Simulation summary

SnTeSe$_4$ in C2/m (at 300 K) was studied in r²SCAN+rVV10, where its lattice contribution to the thermal conductivity along a within one grain of size 100 nm equals 0.67 W/m·K, its phonon thermal conductivity in the b direction inside one 100 nm grain equals 3.7 W/m·K and its lattice thermal conductivity κ$_L$ of an individual 100 nm crystallite along the c axis equals 3.4 W/m·K.
MgCoP4O12 in C2/c (at 600 K) was studied in r²SCAN+U, where its lattice contribution to the thermal conductivity along a within one grain of size 100 nm equals 1.3 W/m·K and its lattice thermal conductivity κ$_L$ of an individual 100 nm crystallite along the c axis equals 1.3 W/m·K.
Within r2SCAN, Hf$_2$N$_2$S in Immm (at 600 K) is found to have a lattice contribution to the thermal conductivity along a within one grain of size 100 nm of 6.4 W/m·K, a phonon thermal conductivity in the b direction inside one 100 nm grain of 6.5 W/m·K and a lattice thermal conductivity κ$_L$ of an individual 100 nm crystallite along the c axis of 2.2 W/m·K.
Mn$_2$GeS$_4$ in Pnma (at 300 K) was studied in r2SCAN, where its lattice contribution to the thermal conductivity along a within one grain of size 100 nm equals 1.2 W/m·K, its phonon thermal conductivity in the b direction inside one 100 nm grain equals 1.7 W/m·K and its lattice thermal conductivity κ$_L$ of an individual 100 nm crystallite along the c axis equals 2.0 W/m·K.
Within r2SCAN, NaTbS2 in R-3m (at 600 K) is found to have a lattice contribution to the thermal conductivity along a within one grain of size 100 nm of 2.0 W/m·K, a phonon thermal conductivity in the b direction inside one 100 nm grain of 2.0 W/m·K and a lattice thermal conductivity κ$_L$ of an individual 100 nm crystallite along the c axis of 0.66 W/m·K.
MnErO$_3$ in Pnma (at 300 K) was studied in r²SCAN+U, where its lattice contribution to the thermal conductivity along a within one grain of size 100 nm equals 3.2 W/m·K, its phonon thermal conductivity in the b direction inside one 100 nm grain equals 4.4 W/m·K and its lattice thermal conductivity κ$_L$ of an individual 100 nm crystallite along the c axis equals 3.6 W/m·K.
AlInMgTe$_4$ in I$\bar{4}$ (at 300 K) was studied in r²SCAN+rVV10, where its lattice contribution to the thermal conductivity along a within one grain of size 100 nm equals 2.0 W/m·K, its phonon thermal conductivity in the b direction inside one 100 nm grain equals 2.0 W/m·K and its lattice thermal conductivity κ$_L$ of an individual 100 nm crystallite along the c axis equals 2.1 W/m·K.
PbBaGeO$_4$ in P2$_1$2$_1$2$_1$ (at 300 K) was studied in r2SCAN, where its lattice contribution to the thermal conductivity along a within one grain of size 100 nm equals 0.96 W/m·K, its phonon thermal conductivity in the b direction inside one 100 nm grain equals 0.85 W/m·K and its lattice thermal conductivity κ$_L$ of an individual 100 nm crystallite along the c axis equals 1.1 W/m·K.
Ga$_2$InN$_3$ in Cmc2$_1$ (at 600 K) was studied in r2SCAN, where its lattice contribution to the thermal conductivity along a within one grain of size 100 nm equals 11 W/m·K, its phonon thermal conductivity in the b direction inside one 100 nm grain equals 12 W/m·K and its lattice thermal conductivity κ$_L$ of an individual 100 nm crystallite along the c axis equals 15 W/m·K.
Within r2SCAN, CsGdP4O12 in P21/c (at 600 K) is found to have a lattice contribution to the thermal conductivity along a within one grain of size 100 nm of 0.76 W/m·K, a phonon thermal conductivity in the b direction inside one 100 nm grain of 0.82 W/m·K and a lattice thermal conductivity κ$_L$ of an individual 100 nm crystallite along the c axis of 1.1 W/m·K.
Ag3NbTe2S2 in Cmm2 (at 300 K) was studied in r²SCAN+rVV10, where its lattice contribution to the thermal conductivity along a within one grain of size 100 nm equals 1.1 W/m·K, its phonon thermal conductivity in the b direction inside one 100 nm grain equals 1.2 W/m·K and its lattice thermal conductivity κ$_L$ of an individual 100 nm crystallite along the c axis equals 1.2 W/m·K.
Sr2ZnBiAs in Cmc2_1, orthorhombic (at T = 600 K) was studied in r²SCAN+rVV10, where its lattice contribution to the thermal conductivity along a within one grain of size 100 nm equals 0.92 W/m·K, its phonon thermal conductivity in the b direction inside one 100 nm grain equals 0.44 W/m·K and its lattice thermal conductivity κ$_L$ of an individual 100 nm crystallite along the c axis equals 0.52 W/m·K.
Within r2SCAN, Al$_2$CuO$_4$ in Cm (at 300 K) is found to have a lattice contribution to the thermal conductivity along a within one grain of size 100 nm of 3.5 W/m·K, a phonon thermal conductivity in the b direction inside one 100 nm grain of 3.4 W/m·K and a lattice thermal conductivity κ$_L$ of an individual 100 nm crystallite along the c axis of 2.5 W/m·K.
Within r2SCAN, Y$_2$Si$_3$O$_3$N$_4$ in P$\bar{4}$2$_1$m (at 600 K) is found to have a lattice contribution to the thermal conductivity along a within one grain of size 100 nm of 2.6 W/m·K, a phonon thermal conductivity in the b direction inside one 100 nm grain of 2.6 W/m·K and a lattice thermal conductivity κ$_L$ of an individual 100 nm crystallite along the c axis of 1.7 W/m·K.
K3Ta3O6(BO3)2 in P-62m (at 300 K) was studied in r2SCAN, where its lattice contribution to the thermal conductivity along a within one grain of size 100 nm equals 1.2 W/m·K, its phonon thermal conductivity in the b direction inside one 100 nm grain equals 1.2 W/m·K and its lattice thermal conductivity κ$_L$ of an individual 100 nm crystallite along the c axis equals 3.9 W/m·K.
AlMg$_2$AgS$_4$ in I$\bar{4}$2m (at 300 K) was studied in r2SCAN, where its lattice contribution to the thermal conductivity along a within one grain of size 100 nm equals 2.2 W/m·K, its phonon thermal conductivity in the b direction inside one 100 nm grain equals 2.2 W/m·K and its lattice thermal conductivity κ$_L$ of an individual 100 nm crystallite along the c axis equals 2.4 W/m·K.
Sc$_2$CuAgO$_4$ in P$\bar{6}$m2 (at 300 K) was studied in r2SCAN, where its lattice contribution to the thermal conductivity along a within one grain of size 100 nm equals 11 W/m·K, its phonon thermal conductivity in the b direction inside one 100 nm grain equals 11 W/m·K and its lattice thermal conductivity κ$_L$ of an individual 100 nm crystallite along the c axis equals 13 W/m·K.
Within r2SCAN, HoBi2O4Br in P4/mmm (at 600 K) is found to have a lattice contribution to the thermal conductivity along a within one grain of size 100 nm of 3.7 W/m·K, a phonon thermal conductivity in the b direction inside one 100 nm grain of 3.7 W/m·K and a lattice thermal conductivity κ$_L$ of an individual 100 nm crystallite along the c axis of 0.59 W/m·K.